Computed values

r2SCAN+rVV10 predicts that the Mg(0001)/Lu(0001) interface has an interfacial work of separation of 2.00 J m⁻², a shortest distance across the interface of 3.06 angstrom and a work function difference (film minus the substrate) of 0.310 eV.
r2SCAN+rVV10 gives Pd(111) on YF3(111) (β-YF3 structure) (remark: this method failed a lab check: a work of adhesion's change between two substrates) an interfacial work of separation of 0.63 J m⁻², a work of adhesion (capped at twice the metal surface energy) of 0.63 J m⁻² and a Young–Dupré contact angle of 132 deg.
r2SCAN+rVV10 gives the TaB2(0001)/Fe3Si(111) interface an interfacial work of separation of 4.92 J m⁻², a shortest distance across the interface of 2.45 angstrom and a work function difference (film minus the substrate) of 0.07 eV.
r2SCAN+rVV10 predicts that the rhombohedral Al2O3(01-12)/Sr2TiO4(110) interface has an interfacial work of separation of 1.63 J m⁻², a shortest distance across the interface of 1.81 angstrom and an interface dipole barrier of 1.03 eV.
r2SCAN+rVV10 predicts that Fm-3m HfN(100) on P213 RuSi(100) (remark: this method failed a lab check: work of separation) has an interfacial work of separation of 3.70 J m⁻².
r2SCAN+rVV10 predicts that the Y(0001)–fluorite-structured SrF2(111) interface (remark: this method failed a lab check: a work of adhesion's change between two substrates) has an interfacial work of separation of 0.68 J m⁻², a work of adhesion (capped at twice the metal surface energy) of 0.68 J m⁻² and a Young–Dupré contact angle of 116 deg.
r2SCAN+rVV10 predicts that the Cr(110)–N-terminated antiperovskite-structured Ti3AlN(001) interface has an interfacial work of separation of 3.10 J m⁻², a work of adhesion (capped at twice the metal surface energy) of 3.10 J m⁻², a Young–Dupré contact angle of 91 deg and an interfacial separation of 2.02 angstrom.
r2SCAN+rVV10 predicts that the InTaO4(11-1)/Ba3Nb2O8(01-12) interface has an interfacial work of separation of 1.11 J m⁻², a shortest distance across the interface of 2.09 angstrom and an interface dipole barrier of 1.53 eV.
r2SCAN+rVV10 gives P63/mmc Pm(0001) on P42/nmc HfO2(101) (remark: this method failed a lab check: work of separation) an interfacial work of separation of 1.74 J m⁻².
r2SCAN+rVV10 gives the ZrIr3(110)/SrSn(111) interface an interfacial work of separation of 3.15 J m⁻², a shortest distance across the interface of 2.59 angstrom and a work function difference (film minus the substrate) of 1.37 eV.
r2SCAN+rVV10 gives the BaCO3(001)/hexagonal GaN(10-10) interface an interfacial work of separation of 0.96 J m⁻², a shortest distance across the interface of 2.05 angstrom and an interface dipole barrier of -2.53 eV.
r2SCAN+rVV10 gives the InP(100)/Sr3Sn2O7(100) interface an interfacial work of separation of 1.00 J m⁻², a shortest distance across the interface of 2.16 angstrom and an interface dipole barrier of 2.11 eV.
r2SCAN+rVV10 gives the NbRu(101)/Ti5Te4(110) interface an interfacial work of separation of 2.26 J m⁻², a shortest distance across the interface of 2.49 angstrom and a work function difference (film minus the substrate) of 0.67 eV.
r2SCAN+rVV10 gives the MgSiN2(010)/Ta3N5(110) interface an interfacial work of separation of 2.00 J m⁻², a shortest distance across the interface of 1.73 angstrom and an interface dipole barrier of -0.183 eV.
r2SCAN+rVV10 predicts that the Mg2GeO4(110)/Cu2O(110) interface, coincidence cell 2 has an interfacial work of separation of 1.45 J m⁻², a shortest distance across the interface of 1.79 angstrom and an interface dipole barrier of -0.320 eV.
r2SCAN+rVV10 gives bilayer AuAgCl4 a work of adhesion of 0.229 J m⁻², a shear stiffness of 20.5 GPa/nm and an interlayer gap measured between outermost atom centers of 2.460 angstrom.
r2SCAN+rVV10 gives Fm-3m ScSe(100) on P63mc CdSe(10-10) (remark: this method failed a lab check: work of separation) an interfacial work of separation of 0.49 J m⁻².
r2SCAN+rVV10 predicts that the LaMg3(110)/AlP(110) interface (remark: this method failed a lab check: work of separation) has an interfacial work of separation of 1.73 J m⁻².
r2SCAN+rVV10 predicts that P63/mmc Hf(10-11) on R3m BaTiO3(11-20) (remark: this method failed a lab check: work of separation) has an interfacial work of separation of 2.67 J m⁻².
r2SCAN+rVV10 predicts that the CuAl(001)/BaPd(010) interface has an interfacial work of separation of 1.69 J m⁻², a shortest distance across the interface of 2.53 angstrom and a work function difference (film minus the substrate) of 2.32 eV.
r2SCAN+rVV10 predicts that the BaSnF6(10-10)/Ba3SiO5(001) interface has an interfacial work of separation of 0.76 J m⁻², a shortest distance across the interface of 2.35 angstrom and an interface dipole barrier of 2.21 eV.
r2SCAN+rVV10 gives the NaF(100)/GaP(110) interface an interfacial work of separation of 0.248 J m⁻², a shortest distance across the interface of 2.03 angstrom and an interface dipole barrier of -2.26 eV.
r2SCAN+rVV10 predicts that the DyH2(111)/Ge(111) interface (remark: this method failed a lab check: work of separation) has an interfacial work of separation of 1.78 J m⁻².
r2SCAN+rVV10 predicts that the Ag(111)–TaN-terminated TaN(11−21) (ε-TaN type) interface has an interfacial work of separation of 1.99 J m⁻², a work of adhesion (capped at twice the metal surface energy) of 1.99 J m⁻², a Young–Dupré contact angle of 52.8 deg and an interfacial separation of 2.38 angstrom.
r2SCAN+rVV10 gives Pnma ScAlO3(001) on Cmc21 Y3GaO6(110) an interfacial work of separation of 2.37 J m⁻², a shortest distance across the interface of 1.89 angstrom and an interface dipole barrier of 1.50 eV.
r2SCAN+rVV10 gives P42/mnm RuO2(101) on Pm-3m YB6(110) an interfacial work of separation of 2.81 J m⁻², a shortest distance across the interface of 1.36 angstrom and a work function difference (film minus the substrate) of -0.142 eV.
r2SCAN+rVV10 gives R-3c AlF3(10-14) on R-3m SrCN2(01-12) an interfacial work of separation of 1.14 J m⁻², a shortest distance across the interface of 1.93 angstrom and an interface dipole barrier of 3.67 eV.
r2SCAN+rVV10 predicts that P63mc CdSe(10-10) on P63mc CdS(10-10) has an interfacial work of separation of 0.987 J m⁻², a shortest distance across the interface of 2.53 angstrom and an interface dipole barrier of 0.0742 eV.
r2SCAN+rVV10 predicts that the YMg(100)/LuPd(100) interface has an interfacial work of separation of 2.92 J m⁻², a shortest distance across the interface of 2.70 angstrom and a work function difference (film minus the substrate) of -1.51 eV.
r2SCAN+rVV10 gives the RbHoS2(0001)/SnF4(001) interface an interfacial work of separation of 0.589 J m⁻², a shortest distance across the interface of 2.81 angstrom and an interface dipole barrier of -5.39 eV.
r2SCAN+rVV10 predicts that Pnma Ni3B(001) on I4/mcm Cr5B3(112) has an interfacial work of separation of 5.28 J m⁻², a shortest distance across the interface of 1.93 angstrom and a work function difference (film minus the substrate) of 0.16 eV.
r2SCAN+rVV10 gives the BaMg2P2(0001)/MgGeO3(110) interface an interfacial work of separation of 0.82 J m⁻², a shortest distance across the interface of 1.97 angstrom and an interface dipole barrier of -0.18 eV.